DFT results

At the a learned potential (on structures that it relaxed and DFT didn't) level, Br<sub>3</sub>CsMn (Pm-3m) (ion: Br, by: vacancy, directions: 1) shows an E<sub>m</sub> for Br vacancy migration (ML potential) of 0.33 eV.